Simulation summary

## ScInO$_{3}$ (space group P6$_{3}$cm, hexagonal)
r2SCAN results
unit-cell volume: 378.3 Å³
number of formula units Z: 6